First-principles data

Calculations on ordered ZnTe₀.₈S₀.₂ (space group I4̄, no. 82) (temperature: 600, bands: hse06, carriers: electrons, doping: 19) with perturbation theory (r2SCAN) yield a high-frequency dielectric constant ε∞ used in the AMSET calculation of 7.5.